Calculated properties

(1 0 0) tetragonal YCo2BGe surface (space group I4mm, #107), 3.7 Å thick layer by DFT (r2SCAN) → surface energy 2.18 J/m2
tetragonal Sr2Ir4ZnGe3 (space group P-4m2, #115) by DFT (r2SCAN) → nearest neighbours (Ir–Ge) 2.49 Å, nearest neighbours (Ir–Zn) 2.52 Å, nearest neighbours (Sr–Ir) 3.24 Å
KTaxSb1−xO3 (x = 0.5)–SrSnO3 heterointerface, strained to CaZr0.75Ti0.25O3 (001) by a dielectric-dependent hybrid+SOC → hole barrier from the first layer into the second 0.0537 eV, calculated first layer's gap 5.15 eV, calculated second layer's gap 4.50 eV
tetragonal LiPdPSe4 (space group I4/mcm, #140) by r²SCAN shifted to the HSE06 gap → refractive index at 589 nm (across c) 2.76, refractive index at 589 nm (along c) 3.93
hexagonal TiCoIn (space group P-62m, #189) by DFT (r2SCAN) → reflectance (450 nm) 58 %, reflectance (550 nm) 58 %, reflectance (633 nm) 58 %, reflectance (650 nm) 58 %
tetragonal MgSc2In (space group P4/mmm, #123) by DFT-PBEsol → resistivity times mean free path, ρλ (mean over directions) 15.99 10⁻¹⁶ Ω m², resistivity times mean free path, ρλ (in the basal plane) 14.31 10⁻¹⁶ Ω m², resistivity times mean free path, ρλ (along c) 20.90 10⁻¹⁶ Ω m², Poisson's ratio (Hill average) 0.248, longitudinal speed of sound in a polycrystal 5.135 km/s, transverse speed of sound in a polycrystal 2.973 km/s
monoclinic NaBa4Pu3O12 (space group C2/m, #12) by DFT (r2SCAN) → distance to the next valence band of its spin 0.13 eV
cubic MnIr3 (space group Pm-3m, #221) by DFT (r2SCAN) → mean Bader charge (Mn) 1.03 e, mean Bader charge (Ir) -0.34 e
tetragonal calcium selenogallate (CaGa2Se4) (space group I422, #97), selenium-on-gallium antisite defect, Δμ at the growth limit of lowest defect ΔHf by r²SCAN+rVV10 with HSE06 band edges (remark: further charges may be stable) → formation energy with Fermi level at valence band top (charge +3) 0.73 eV, formation energy with Fermi level at valence band top (charge +2) 0.75 eV, formation energy with Fermi level at valence band top (charge +1) 0.79 eV, formation energy with Fermi level at valence band top (charge 0) 1.74 eV, formation energy with Fermi level at valence band top (charge -1) 3.18 eV, formation energy with Fermi level at valence band top (charge -2) 5.10 eV
LiP7 (space group I41/acd) by DFT (r2SCAN) → mean Bader charge (Li) 0.90 e, mean Bader charge (P) -0.13 e
monoclinic CuNiCoF6 (space group C2/c, #15) by r²SCAN+U → elastic constant (C11) 163 GPa, elastic constant (C12) 87.8 GPa, elastic constant (C13) 76.8 GPa, elastic constant (C22) 148 GPa, elastic constant (C23) 76.1 GPa, elastic constant (C33) 107 GPa
(1 1 0) orthorhombic Y3InO6 surface (space group Cmc2_1, #36) by DFT (r2SCAN) → surface energy 1.05 J/m2